Simulation summary

Calculations on SrNiHf2N4 (Cmcm, #63) with DFT-r2SCAN yield a Ni NQCC (absolute value) of 17.5 MHz, a highest-frequency Ni NQR line of 8.75 MHz, an electric field gradient (EFG) V_zz at hafnium nuclei of 6.06 ×10²¹ V/m², a (V_xx − V_yy)/V_zz at the Hf site of 0.43, a Hf NQCC (absolute value) of 494 MHz and a highest-frequency Hf NQR line of 104 MHz.
Experimentally, GeS (Pnma) has a refractive index of 3.267 (at 589 nm). With DFT-r2SCAN, we obtain for GeS (Imm2, #44) a n_a of 2.950, a refractive index for polarisation parallel to the b-axis of 2.592 and a refractive index for polarisation parallel to the c-axis of 2.961.
With r2SCAN+rVV10, we obtain for ZrS2 (R-3m, #166) a calculated direct band gap of 1.88 eV.
With DFT-r2SCAN, we obtain for BaMgPdGa (R3m) a Ba 5d projected DOS at the Fermi level (states/eV per Ba atom) of 1.09, a Pd 4d projected DOS at the Fermi level (states/eV per Pd atom) of 0.28, a Ga 4s projected DOS at the Fermi level (states/eV per Ga atom) of 0.065 and a Ga 4p projected DOS at the Fermi level (states/eV per Ga atom) of 0.95.
With DFT-r2SCAN, we obtain for Ti2NbCN2 (P6_3mc, #186) a bulk modulus of 298 GPa.
With r2SCAN shifted to the HSE06 gap + SOC, we obtain for Pb3P6O6N8 (P-3, #147) a n(E ⊥ c) at 589 nm of 2.16 and a n_c(589 nm) of 2.20.
With DFT-r2SCAN, we obtain for a (100)-oriented YPtGe surface (Pnma, #62) (half a plane of Y termination above Ge) a vacuum work function of 3.52 eV.
With DFT-r2SCAN, we obtain for YZr3Fe8 (R3m, #160) a Bader partial charge averaged over Y sites of 1.43 e, a Bader partial charge averaged over Zr sites of 1.29 e and a Bader partial charge averaged over Fe sites of -0.66 e.
Calculations on Na2AgAlP2 (Ibam, #72) with DFT-r2SCAN yield a density-of-states mass of conduction electrons of 0.20 m0, an effective density of states at the conduction band edge at 300 K of 2.2e+18 per cm³, a splitting between the lowest and second-lowest conduction bands of 0.39 eV, a hole effective mass m_p* of 0.44 m0, an effective hole mass for density of states calculations of 0.63 m0 and an effective density of states for holes at T = 300 K of 1.2e+19 per cm³.
Calculations on C14H16N2S2 (P2_1/c, #14) with DFT-HSE06 yield a calculated direct band gap of 4.42 eV and a calculated band gap including spin-orbit coupling of 4.37 eV.
With DFT-PBEsol, we obtain for RbAuSeS2 (C2/c) (remark: without LO-TO splitting) a highest Γ-point phonon frequency of 354 cm-1.
Calculations on CaMg30FeO32 (P4/mmm, #123) with r2SCAN+U yield an E_VBM − E_VBM(opposite spin) of 0.64 eV and an opposite-spin conduction band edge above the CBM of 0.00 eV.
Calculations on Ti4Ni3Ru (P4/mmm) with DFT-r2SCAN yield a titanium 3d occupation number per atom of 2.9, a normalized first moment of the occupied Ti 3d projected density of states about E_F of -2.36 eV, a nickel 3d occupation number per atom of 8.8, a normalized first moment of the occupied Ni 3d projected density of states about E_F of -2.63 eV, a ruthenium 4d occupation number per atom of 7.4 and a normalized first moment of the occupied Ru 4d projected density of states about E_F of -3.19 eV.
Calculations on LaInOSe2 (Aem2, #39) with DFT-HSE06 yield a calculated bandgap of 1.85 eV.
Calculations on La2PdAgGe2 (P-6m2, #187) with HISS yield a N(E) within ~0.2 eV of E_F of 0.317 states/eV per atom.
Calculations on Fe2GeO5 (Pnnm) with r2SCAN+U yield a magnetic moment of 0.00 μB/atom.